DFT results

We ran r²SCAN on AuBa3 (Immm) and found that its average volume per atom is 55 A^3/atom. Experiment gives Nb3Sn (Pm-3n) a density of 8.92 g/cm³ (Cr3Si type, from X-ray cell, X-ray density). We ran r²SCAN on A15 niobium-tin (Pm-3n) and found that its ρ is 8.85 g cm⁻³, its cohesive energy E_c is 5.87 eV/atom and its D(E_F) is 1.38 per eV per atom. We ran r2SCAN+rVV10 on AcCaTeI3 (P21/m) and found that its enthalpy of formation is -1.8 eV/atom. Measurements on Ca (Fm-3m) find a linear thermal expansion coefficient of 23 10⁻⁶/K (273 K) and a Grüneisen parameter of 1.2. We ran PBEsol on fcc calcium (remark: doubtful) and found that its average linear thermal expansion coefficient at 300 K is 20.01 10⁻⁶/K and its average Grüneisen parameter at 300 K is 1.051. When HgAgSI (P2221) is calculated with HSE06, the calculated E_gap is 1.5 eV. When Hg2I2ClF (Cm) is calculated with HSE06+D3, the net spin moment is 0.0 μB per atom. When GaP alloyed with 10% GaAs, co-doped with 10^19.6 cm⁻³ Be and 10^19.5 cm⁻³ Te and grown at 1000 °C with an anion share of 0.45 is calculated with HSE (33% exact exchange) defect and phase energies in mass action, the base-10 logarithm of the equilibrium solubility in cm⁻³ is 19.91 and the thermodynamic supersaturation is -0.214 eV. When the InY3N (211) surface (Pm-3m) is calculated with PBE, the electron work function is 2.9 eV. When TiCs2I2Br4 (I4/mmm) is calculated with HSEsol, the net spin moment is 0.0 μB per atom. When ScRe2 (P63/mmc) is calculated with PBE, the ρ is 13.31 g cm⁻³, the energy above the convex hull of competing phases is -160 meV atom⁻¹, the cohesive energy E_c is 6.94 eV/atom and the D(E_F) is 0.75 per eV per atom. When BaZr(BO3)2 (barium zirconium borate) (R-3) (temperature: 300) is calculated with Boltzmann equation in PET-OMat, on a structure that the potential relaxed and DFT didn't, the κ_C/(κ_P + κ_C) at 300 K (phonon BTE, ML potential) is 21 %, the fraction of the scattering of heat-carrying phonons arising from four-phonon (4ph) processes at 300 K in a Boltzmann transport calculation with a machine learning interatomic potential (MLIP) is 25 % and the phonon mean free path at 50% cumulative lattice thermal conductivity at 300 K (BTE, machine-learning potential) is 3.1 nm. When PdLi3Si (R3m) is calculated with PBEsol, the enthalpy of formation is -0.5 eV/atom.